DFT results

With r²SCAN, we obtain for Na3Ca4P3O15Te (space group P6_3) a volume of the conventional unit cell (52 atoms) of 685.4 Å³.
With PET-OMat-S (machine-learned potential), we obtain for RhPd2In6 (space group P-3m1) a unit-cell volume (Z = 1) of 201.3 Å³.
Calculations on MgEu9B20O41S2 (space group P6_3/m) with PBEsol yield a unit cell volume of 1467 Å³ and a number of formula units Z of 2.
With PET-OMat-S (machine-learned potential), we obtain for PbCd3Cs4Br12 (space group Im-3m) a volume of the unit cell (Z = 2) of 1494 Å³.
Calculations on CrHf7O16 (space group P1) with r²SCAN0 yield a volume of the unit cell of 269.3 Å³ and a number of formula units Z of 1.
With MACE-MPA-0 (machine-learned potential), we obtain for InB2AlN4 (space group P-4m2) a volume of the unit cell of 73.20 Å³, a number of atoms in the cell of 8 and a volume per atom of 9.150 Å³.
With PET-MAD-S 1.6 (machine-learned potential), we obtain for L12 In3Sc a unit cell volume of 90.27 Å³ and a number of atoms in the cell of 4.
Calculations on ZnRu4Hf3 (space group P4/mmm) with r²SCAN yield a cell volume of 127.8 Å³, a number of formula units Z of 1 and a volume per atom of 15.97 Å³.
With r²SCAN+rVV10, we obtain for W3VSe5Te3 (space group P3m1) a conventional cell volume (Z = 1) of 272.6 Å³.
With r²SCAN+rVV10, we obtain for InKCl3 (space group R-3) a conventional cell volume (hexagonal axes) of 929.7 Å³ and a number of formula units Z of 6.
Calculations on YBiTeSe (space group R3m) with SevenNet-l3i5 (machine-learned potential) yield a cell volume (hexagonal axes, Z = 3) of 365.4 Å³.
Calculations on alpha-samarium(III) sulfide with r²SCAN yield a conventional cell volume of 458.2 Å³ and a number of formula units Z of 4.